Simulation summary

[PET-MAD, on structures that it relaxed and DFT didn't] (001)-oriented La1 Sn1 Zr1 surface in I4/mmm (remark: on (001), nearest to La): MLIP energy of adjacent coadsorbed NH₃ fragments (MLIP-relaxed structures) = -0.52 eV